According to self-consistent phonons (a learned potential corrected by PBEsol, on DFT's structure as the potential relaxed it when warm), Sm2O2Te [I4/mmm, #139] has a temperature from which it is stable by SCPH as relaxed by a learned potential corrected to PBEsol of 0.0 K, a static SCPH frequency of the lowest cell-doubling mode at 1200 K with a PBEsol-corrected potential of 30 1/cm, a static frequency of the lowest zone-centre optic mode at 1200 K from SCPH using a potential corrected to PBEsol of 67 1/cm, a static frequency of the lowest zone-center optical phonon, if polar, at 1200 K (SCPH, PBEsol-corrected potential) of 67 1/cm, a lowest static phonon frequency in the superlattice at 1200 K (SCPH, PBEsol-corrected potential) of 19 1/cm and a SCPH phonon entropy at 1200 K using a machine-learned potential corrected to PBEsol of 316.0 J/(mol K).